Crystal, Space group, Theory, Remark, K0 [GPa]
orthorhombic MnSn2NbO8 (manganese tin niobium oxide), Cmmm, r2SCAN+U, -, 211
monoclinic Ir(SO4)2, C2/m, r2SCAN+rVV10, "In frozen waves, with the same functional and other k-points, the mode nearest to the one at 432i cm⁻¹ lies at 364i, so that frequency is doubtful", 17
AgVO2(SeO3), Pbcm, r²SCAN, -, 43
cubic double perovskite Ba2YBiO6, -, r²SCAN, -, 128